crystal; symmetry; functional; cell volume V [Å³]; number of formula units Z
SnGeO₄; P4̄2₁m, #113; rigid-ion Morse (force field); 127.5; 2